Within DFT (PBEsol), CdO (cadmium oxide) (R3m, #160) is found to have a lowest optical phonon frequency at Γ (imaginary shown as negative) of 32.51 1/cm.

HfPd₁₄In (P4/mmm, #123) was studied in DFT (r2SCAN), where its Hf 5d orbital occupancy per atom equals 2.6, its hafnium 5d band centre (filled states only, Fermi level at zero) equals -3.32 eV, its Pd 4d orbital occupancy per atom equals 9.3, its palladium 4d band centre (filled states only, Fermi level at zero) equals -2.59 eV, its In 5s orbital occupancy per atom equals 1.1 and its indium 5s band centre (filled states only, Fermi level at zero) equals -6.55 eV.

LaFe₂Si₂ (I4/mmm, #139) was studied in DFT (r2SCAN), where its 400–700 nm absorption cross section per volume of a sphere in water in the small-particle limit equals 15 μm²/μm³ and its 700–1350 nm absorption cross section per volume of a sphere in water in the small-particle limit equals 5.7 μm²/μm³.

A Se-for-I substitution (SeI) in RhTe₆I₃ (R3̄c, #167) (in equilibrium with the phases into which the crystal would decompose) was studied in r2SCAN+rVV10 with HSE06 band edges (remark: further charges may be stable), where its formation energy at the VBM for charge state 0 equals 0.68 eV and its formation energy at the VBM for charge state -1 equals 1.07 eV.

Lu2Ru2O7 (Fd-3m) was studied in DFT (r2SCAN), where its volume equals 11.5 Å³ per atom.

rock salt strontium sulfide (Fm3̄m, #225) was studied in DD-RSH-CAM, where its calculated band gap energy Eg from DD-RSH-CAM equals 4.14 eV. In experiments on it, the band gap is 4.1 eV (298 K).

Within DFT (PBEsol), CSi₃ (P6̄m2, #187) (+2.25% biaxial strain in the (0001) plane) is found to have a lowest optical phonon frequency at Γ (imaginary shown as negative) of 76.57 1/cm.

The (1 0 0) surface plane of MgZn₂SSe₂ (I4̄m2, #119) (6.0 Å film) was studied in hybrid DFT (HSE06), where its surface ionisation energy equals 6.43 eV.